{"formula": "Ag3ZnGa3", "sg": "P63/m, hexagonal", "xc": "r2SCAN", "energy above the convex hull [meV/atom]": 96, "cohesion energy [eV per atom]": 2.59, "density of states at the Fermi level [per eV per atom]": 0.27, "bare electronic specific heat coefficient γ [mJ/(mol K²)]": 4.48, "calculated density [g/cm^3]": 8.49}
{"formula": "Sc2CuAs2", "sg": "P63/mmc", "xc": "r2SCAN", "energy above the convex hull [meV/atom]": 113, "cohesion energy [eV per atom]": 4.70, "density of states at the Fermi level [per eV per atom]": 0.38, "bare electronic specific heat coefficient γ [mJ/(mol K²)]": 4.50, "calculated density [g/cm^3]": 5.55}
{"formula": "Hf3IrC", "sg": "Cmcm, orthorhombic", "xc": "r2SCAN", "energy above the convex hull [meV/atom]": 37, "cohesion energy [eV per atom]": 7.66, "density of states at the Fermi level [per eV per atom]": 0.75, "bare electronic specific heat coefficient γ [mJ/(mol K²)]": 8.85, "calculated density [g/cm^3]": 14.65, "formation energy per atom including spin-orbit coupling [eV per atom]": -0.901}
{"formula": "SmZn12", "sg": "I4/mmm, tetragonal", "xc": "r2SCAN", "energy above the convex hull [meV/atom]": 8, "density of states at the Fermi level [per eV per atom]": 0.18, "bare electronic specific heat coefficient γ [mJ/(mol K²)]": 5.6, "calculated density [g/cm^3]": 7.83}
{"formula": "AuZrTe2", "sg": "Amm2, orthorhombic", "xc": "r²SCAN+rVV10", "energy above the convex hull [meV/atom]": 88, "cohesion energy [eV per atom]": 4.41, "density of states at the Fermi level [per eV per atom]": 0.31, "bare electronic specific heat coefficient γ [mJ/(mol K²)]": 2.92, "calculated density [g/cm^3]": 9.26, "formation energy per atom including spin-orbit coupling [eV per atom]": -0.697}
{"formula": "BiMnRuO6", "sg": "P42nm", "xc": "r²SCAN+U", "energy above the convex hull [meV/atom]": 116, "density of states at the Fermi level [per eV per atom]": 0.06, "bare electronic specific heat coefficient γ [mJ/(mol K²)]": 1.35, "calculated density [g/cm^3]": 7.15, "formation energy per atom including spin-orbit coupling [eV per atom]": -1.336}
{"formula": "AgCu2TeS", "sg": "P21/m, monoclinic", "xc": "r2SCAN", "energy above the convex hull [meV/atom]": 65, "cohesion energy [eV per atom]": 3.29, "density of states at the Fermi level [per eV per atom]": 0.49, "bare electronic specific heat coefficient γ [mJ/(mol K²)]": 5.80, "calculated density [g/cm^3]": 6.84, "formation energy per atom including spin-orbit coupling [eV per atom]": -0.116}
{"formula": "Zr2SnN", "sg": "R-3m, rhombohedral", "xc": "r2SCAN", "energy above the convex hull [meV/atom]": 116, "cohesion energy [eV per atom]": 6.02, "density of states at the Fermi level [per eV per atom]": 0.45, "bare electronic specific heat coefficient γ [mJ/(mol K²)]": 4.20, "calculated density [g/cm^3]": 7.49, "formation energy per atom including spin-orbit coupling [eV per atom]": -1.159}
{"formula": "NiPtRhO6", "sg": "P-31c, trigonal", "xc": "r²SCAN+U", "energy above the convex hull [meV/atom]": 100, "density of states at the Fermi level [per eV per atom]": 0.35, "bare electronic specific heat coefficient γ [mJ/(mol K²)]": 7.29, "calculated density [g/cm^3]": 7.94, "formation energy per atom including spin-orbit coupling [eV per atom]": -0.783}
{"formula": "ScIn2Ga", "sg": "P4/mmm, tetragonal", "xc": "r2SCAN", "energy above the convex hull [meV/atom]": 39, "cohesion energy [eV per atom]": 3.31, "density of states at the Fermi level [per eV per atom]": 0.45, "bare electronic specific heat coefficient γ [mJ/(mol K²)]": 4.24, "calculated density [g/cm^3]": 6.86}
{"formula": "MgIr2Zn3Si2", "sg": "P3m1, trigonal", "xc": "r2SCAN", "energy above the convex hull [meV/atom]": 0.0, "cohesion energy [eV per atom]": 4.23, "density of states at the Fermi level [per eV per atom]": 0.16, "bare electronic specific heat coefficient γ [mJ/(mol K²)]": 3.04, "calculated density [g/cm^3]": 9.11, "formation energy per atom including spin-orbit coupling [eV per atom]": -0.500}
{"formula": "Sc6ZnIn5", "sg": "Cmmm", "xc": "r2SCAN", "energy above the convex hull [meV/atom]": 18, "cohesion energy [eV per atom]": 3.65, "density of states at the Fermi level [per eV per atom]": 0.49, "bare electronic specific heat coefficient γ [mJ/(mol K²)]": 14.0, "calculated density [g/cm^3]": 5.81}
{"formula": "Ba3ZrRuO7", "sg": "I4mm", "xc": "r2SCAN", "energy above the convex hull [meV/atom]": 22, "cohesion energy [eV per atom]": 5.98, "density of states at the Fermi level [per eV per atom]": 0.14, "bare electronic specific heat coefficient γ [mJ/(mol K²)]": 4.0, "calculated density [g/cm^3]": 6.50}
{"formula": "MoPt2", "sg": "Immm, orthorhombic", "xc": "r2SCAN", "energy above the convex hull [meV/atom]": 0.0, "cohesion energy [eV per atom]": 6.05, "density of states at the Fermi level [per eV per atom]": 0.60, "bare electronic specific heat coefficient γ [mJ/(mol K²)]": 4.23, "calculated density [g/cm^3]": 17.81, "formation energy per atom including spin-orbit coupling [eV per atom]": -0.372}
{"formula": "TiRhZn", "sg": "P4mm, tetragonal", "xc": "r2SCAN", "energy above the convex hull [meV/atom]": 83, "cohesion energy [eV per atom]": 4.45, "density of states at the Fermi level [per eV per atom]": 0.28, "bare electronic specific heat coefficient γ [mJ/(mol K²)]": 1.95, "calculated density [g/cm^3]": 8.22}
{"formula": "La2Y5", "sg": "C2/c", "xc": "r2SCAN", "energy above the convex hull [meV/atom]": 22, "cohesion energy [eV per atom]": 4.04, "density of states at the Fermi level [per eV per atom]": 1.02, "bare electronic specific heat coefficient γ [mJ/(mol K²)]": 16.80, "calculated density [g/cm^3]": 4.87}
{"formula": "Pd6GaSb", "sg": "P4/mmm, tetragonal", "xc": "r2SCAN", "energy above the convex hull [meV/atom]": 26, "cohesion energy [eV per atom]": 4.19, "density of states at the Fermi level [per eV per atom]": 0.26, "bare electronic specific heat coefficient γ [mJ/(mol K²)]": 4.96, "calculated density [g/cm^3]": 11.18, "formation energy per atom including spin-orbit coupling [eV per atom]": -0.438}
{"formula": "Mn4P3", "sg": "C2/m, monoclinic", "xc": "r2SCAN", "energy above the convex hull [meV/atom]": 2, "cohesion energy [eV per atom]": 3.85, "density of states at the Fermi level [per eV per atom]": 0.42, "bare electronic specific heat coefficient γ [mJ/(mol K²)]": 7.00, "calculated density [g/cm^3]": 5.46}
{"formula": "NbPt6Cu", "sg": "P4/mmm, tetragonal", "xc": "r2SCAN", "energy above the convex hull [meV/atom]": 0.0, "cohesion energy [eV per atom]": 6.03, "density of states at the Fermi level [per eV per atom]": 0.81, "bare electronic specific heat coefficient γ [mJ/(mol K²)]": 15.36, "calculated density [g/cm^3]": 18.33, "formation energy per atom including spin-orbit coupling [eV per atom]": -0.457}
{"formula": "NpPt6B2", "sg": "P6/mmm, hexagonal", "xc": "r2SCAN", "energy above the convex hull [meV/atom]": 0.0, "cohesion energy [eV per atom]": 6.31, "density of states at the Fermi level [per eV per atom]": 0.34, "bare electronic specific heat coefficient γ [mJ/(mol K²)]": 7.20, "calculated density [g/cm^3]": 15.87, "formation energy per atom including spin-orbit coupling [eV per atom]": -0.614}
{"formula": "Nb3VIr4", "sg": "P2/m, monoclinic", "xc": "r2SCAN", "energy above the convex hull [meV/atom]": 40, "cohesion energy [eV per atom]": 7.12, "density of states at the Fermi level [per eV per atom]": 0.71, "bare electronic specific heat coefficient γ [mJ/(mol K²)]": 13.36, "calculated density [g/cm^3]": 14.82, "formation energy per atom including spin-orbit coupling [eV per atom]": -0.557}
{"formula": "La2MgAg2", "sg": "P4/mbm", "xc": "r2SCAN", "energy above the convex hull [meV/atom]": 4, "cohesion energy [eV per atom]": 3.33, "density of states at the Fermi level [per eV per atom]": 1.01, "bare electronic specific heat coefficient γ [mJ/(mol K²)]": 11.95, "calculated density [g/cm^3]": 6.18}
{"formula": "Heusler Ni2ZrAl", "xc": "r2SCAN", "energy above the convex hull [meV/atom]": 31, "cohesion energy [eV per atom]": 5.25, "density of states at the Fermi level [per eV per atom]": 0.78, "bare electronic specific heat coefficient γ [mJ/(mol K²)]": 7.36, "calculated density [g/cm^3]": 6.95, "measured": "Sommerfeld coefficient = 13.668 mJ/(mol K²) (Heusler)"}
{"formula": "NbRh5In4", "sg": "P4/mmm, tetragonal", "xc": "r2SCAN", "energy above the convex hull [meV/atom]": 39, "cohesion energy [eV per atom]": 4.81, "density of states at the Fermi level [per eV per atom]": 0.55, "bare electronic specific heat coefficient γ [mJ/(mol K²)]": 12.9, "calculated density [g/cm^3]": 10.84}